Simulation summary

PBEsol run on Al2 Ba1 Rh3 in P6/mmm finished: softest optical mode frequency at q = 0 (negative if unstable) = 40.97 1/cm
HSE06 run on Fe1 Pd1 Pt2 in P4/mmm (remark: not the ground state) finished: softest optical mode frequency at q = 0 (negative if unstable) = 69.33 1/cm